Computed values

formula & symmetry & system & theory & lowest energy found at a separation of 4.37 Å relative to the nearest-neighbor pair (charge state -2) [eV] \\
\hline
wurtzite AlN & P63mc & Be on Al's site next to Ca on Al's site & r2SCAN meta-GGA & -0.06 \\